Computed values

| crystal | space group | method | theoretical E_g (one spin channel) [eV] |
|---|---|---|---|
| Na4Mn3NbS8 | #166 | hybrid DFT (HSE06) | 1.97 |
| BaEuCu2Sb2 | P-3m1 | hybrid DFT (HSE06) | 0.35 |
| Rb3Mn2Br8 | #166 | hybrid DFT (HSE06) | 5.43 |
| BaAcMnS4 | Cmcm | hybrid DFT (HSE06) | 2.14 |
| Sr6FeTi3O14 | #99 | hybrid DFT (HSE06) | 2.26 |
| KCoMn2Br8 | #10 | hybrid DFT (HSE06) | 4.30 |
| Ca2MnAlSe5 | #36 | hybrid DFT (HSE06) | 2.80 |
| Ba3LaSn2O9 | #164 | hybrid DFT (HSE06) | 4.56 |